Crystal, Space group, Functional, Remark, Magnetic moment per atom [Bohr magnetons per atom]
C15 Ir2Y, "Fd-3m, no. 227", PBEsol, -, 0.00
Zn3MnS4, P3m1, r²SCAN, -, 0.00
Ti4NbGa3, I4/mcm, r²SCAN, -, 0.34
VAlBeSiO6, "Pna21, no. 33", r2SCAN+U, -, 0.00
GaMgAt5, "P-1, no. 2", r2SCAN+rVV10, -, 0.00
Pd14CrGe, "P4/mmm, no. 123", r²SCAN, -, 0.19
GaZrFe2, "Pmma, no. 51", r²SCAN, -, 0.00
SnHf24Ge7O64, "P-42m, no. 111", r²SCAN, -, 0.00
NiGaO3, P63/mmc, rev-vdW-DF2, -, 0.20
UDy2C3, "C2/m, no. 12", r²SCAN, 4f moments left out, 0.00
SnSmO, "P4/nmm, no. 129", PBEsol+SOC, -, 1.75
Co2WNb, "P-1, no. 2", r²SCAN, the magnetic order is undecided, 0.91
RuCdTl2O6, "R3, no. 146", r²SCAN, -, 0.21
NiFe3Mo6N2, "P21, no. 4", r²SCAN, -, 0.66
VLiSiO4, "Cmcm, no. 63", r2SCAN+U, -, 0.00
GaPtZr, "Pnma, no. 62", r²SCAN, -, 0.00